Calculated properties

crystal	space group	case	functional	remark	result
W2Ru3Al3	P-6m2	-	SOGGA	-	mean atomic volume 14 Å3/atom
film of Bi (0001) on wurtzite-type BeO (10−10)	-	-	r2SCAN+rVV10	this method failed a lab check: a work of adhesion's change between two substrates	work of separation 0.280 J m-2; work of adhesion (limited to the metal's work of cohesion) 0.284 J m-2; Young contact angle θY 95.0 degrees
CoPt2	Cmcm	-	r2SCAN + SOC	-	magnetocrystalline anisotropy constant 5.43 MJ/m³; MAE 1.4 meV per magnetic atom; anisotropy field 18 T; magnetic hardness parameter κ 3.37; upper bound on (BH)_max 120 kJ/m³; μ₀M_spin 0.78 T
CrRh6Zn5	Cmmm	-	DFT (r2SCAN)	-	compression modulus 198 GPa
Ag2O3	Fdd2	+3% uniaxial strain along [001], other dimensions held	r2SCAN+D4+SOC	-	strain energy 2.914 meV per atom; σ (uniaxial, tension positive) 2.446 GPa
CaRh2Zn4	P42/mnm	-	DFT (r2SCAN)	-	shear modulus μ 24.0 GPa; elastic modulus (E) 66.7 GPa; Poisson ratio 0.39; calculated density 7.32 g/cm^3; modulus of hydrostatic compression 99.8 GPa; universal anisotropy index (5G_V/GR + KV/KR − 6) 0.48
CeY3(BO3)4	R32	-	hybrid DFT (HSE06)	-	maximum absolute site-projected moment within Ce spheres 0.96 μ_B
Ag2MgMnO4	P2/m	at 300 K	r2SCAN+U	-	frequency at which the normalised accumulated lattice thermal conductivity reaches 50% 91 cm^-1; frequency at which the normalised accumulated lattice thermal conductivity reaches 90% 287 cm^-1
Mg2Pt2Ga	Immm	-	DFT (r2SCAN)	-	root mean square Fermi velocity 10.28 10⁵ m/s; plasma frequency along the a axis 8.62 eV; ωp,b 5.06 eV; c-axis plasma frequency 6.05 eV
Tl2TbDyS4	P2/m	-	r2SCAN+rVV10	4f levels left out	energy above the hull (EAH) 0.0 meV per atom; calculated density 6.92 g/cm^3; E_form (SOC) -1.700 eV/atom
ScMg5Ga6	Immm	-	DFT (r2SCAN)	-	C44 32.1 GPa; C55 37.3 GPa; C66 30.3 GPa
RbLuIn2I6	R3	-	hybrid DFT (HSE06)	without LO-TO splitting	ω_max(Γ) 122 cm^-1
ordered inverse spinel MgGa2O4	P4122	n-type carriers	HSE06 + SOC	-	thermoelectric power at 900 K and a carrier density of 1e+18 cm⁻³ -484 μV K⁻¹; thermoelectric power at 900 K and a carrier density of 1e+19 cm⁻³ -289 μV K⁻¹; thermoelectric power at 900 K and a carrier density of 1e+20 cm⁻³ -119 μV K⁻¹
Ag2ZnSiO4	I-4	-	DFT (r2SCAN)	-	one-dimensional rms displacement of Ag atoms at 0 K 0.053 Å; one-dimensional rms displacement of Zn atoms at 0 K 0.045 Å; one-dimensional rms displacement of Si atoms at 0 K 0.044 Å; one-dimensional rms displacement of O atoms at 0 K 0.060 Å
PdAu6In	Amm2	-	DFT (r2SCAN)	-	formation energy -0.1 eV/atom
P-3m1 CaMg2N2(0001) on Pnnm RuAs2(010)	-	-	r2SCAN+rVV10	-	work of separation 0.80 J m-2; shortest nearest-neighbour distance across the interface 2.68 Å; interface dipole -1.60 eV
Cs2Pd3Po4	Fmmm	-	r2SCAN+rVV10	-	formation energy -0.6 eV/atom
MgZrAg	P4/nmm	-	PET-OMat-S (machine-learned potential)	-	C44 46.12 GPa; polycrystalline Poisson's ratio ν (Hill average) 0.284; longitudinal wave velocity of the polycrystalline aggregate 4.258 km s⁻¹; aggregate shear-wave velocity VS 2.339 km s⁻¹; ΘD (elastic) 282.5 K
Ga4Bi3Sb	I-42m	-	r2SCAN+rVV10	-	formation energy 0.0 eV/atom
Ba2Ag4Sb3As	P-4m2	-	r2SCAN+rVV10	-	per-atom electron population of the occupied Ba(5p) states 6.0; centre of gravity of the occupied Ba 5p states with respect to the Fermi energy -13.64 eV; per-atom electron population of the occupied Ag(4d) states 9.8; centre of gravity of the occupied Ag 4d states with respect to the Fermi energy -4.89 eV; per-atom electron population of the occupied Sb(5s) states 1.8; centre of gravity of the occupied Sb 5s states with respect to the Fermi energy -9.32 eV
KSrMnBr5	C2/c	-	r2SCAN+U+rVV10	-	formation energy -1.8 eV/atom
CaPdP	I41md	-	DFT (r2SCAN)	-	g(EF) 0.33 per eV per atom
Pm-3n V3Ge(111) on Cmcm Hf3AlN(001)	-	-	r2SCAN+rVV10	-	work of separation 4.00 J m-2; shortest nearest-neighbour distance across the interface 1.98 Å; junction contact potential 0.22 eV
ScCu4Cd	F-43m	-	DFT (r2SCAN)	-	softest optical mode frequency at q = 0 (negative if unstable) 115.0 cm^-1
HgZn3SSe3 (0 1 0)	Cm	8.0 Å film	hybrid DFT (HSE06)	-	average distance from each atom to its closest neighbor 2.389 Å; slab thickness d between the centres of the outermost atoms 6.779 Å; shortest interatomic distance d_min 2.274 Å
NaSc28As24Te8	P-3m1	-	r2SCAN+rVV10	-	area-weighted mean surface energy from the Wulff construction 0.45 J m-2; percentage of total facet area from the dominant form in the equilibrium morphology 61 %; particle flatness (Wulff model) 3.81; elongation ratio of the Wulff shape 1; equilibrium morphology sphericity 0.66; E_f of a 5 nm nanoparticle -1.392 eV/atom
CdIrCl6	C2	-	r2SCAN+rVV10	elastically unstable	calculated density 4.41 g/cm^3
In2GaAlO6	P-6m2	at 5 GPa	PET-OMAD-S (machine-learned potential)	-	mean atomic volume 11 Å3/atom
Sr2Fe(CO3)F5	P21/c	-	r2SCAN+U	-	formation energy -3.0 eV/atom
Y8P3Se4S	R-3m	-	DFT (r2SCAN)	-	interband ε2 at 0.5 eV 28; interband ε2 at 0.75 eV 6.4; interband ε2 at 1 eV 4.3; interband ε2 at 1.25 eV 12; interband ε2 at 1.5 eV 5.3; interband ε2 at 2 eV 2.2
Y3In3TiS8	R-3m	-	r2SCAN + SOC	The undoped crystal's own electrons and holes change the coefficient by 10 μV/K or more up to 10¹⁹ per cm³ at 300 K, up to 10¹⁹ at 600 K and up to 10²⁰ at 900 K, and the second set's often at heavier doping and lower temperature too. Those values hang on the gap, and on giving electrons and holes the same relaxation time. r2SCAN usually makes a gap too narrow. HSE06 gives these bands a gap of 0.30 eV	intrinsic thermopower at room temperature with a scattering rate proportional to the density of states 111 μV K⁻¹; intrinsic thermopower at 600 K with a scattering rate proportional to the density of states 107 μV K⁻¹; intrinsic thermopower at 900 K with a scattering rate proportional to the density of states 99 μV K⁻¹
ordered Ga0.25Al0.75As	P-43m	-	DFT (r2SCAN)	-	net spin moment 0.0 μB per atom